{"compound": "Sn3Sb2Te", "space_group": "Fddd, No. 70", "method": "r2SCAN+rVV10", "plasma frequency [eV]": 6.62, "root-mean-square Fermi velocity [×10⁵ m/s]": 9.87, "ρλ [×10⁻¹⁶ Ω m²]": 11.9, "smallest intraband plasma frequency [eV]": 6.43, "maximum plasma frequency [eV]": 6.73, "product of resistivity and electron mean free path along the most favourable axis [×10⁻¹⁶ Ω m²]": 11.7}
{"compound": "CeCoSi2", "space_group": "Cmcm", "method": "DFT (r2SCAN)", "plasma frequency [eV]": 2.72, "root-mean-square Fermi velocity [×10⁵ m/s]": 2.42, "ρλ [×10⁻¹⁶ Ω m²]": 17.7, "smallest intraband plasma frequency [eV]": 1.41, "maximum plasma frequency [eV]": 3.36, "product of resistivity and electron mean free path along the most favourable axis [×10⁻¹⁶ Ω m²]": 12.1}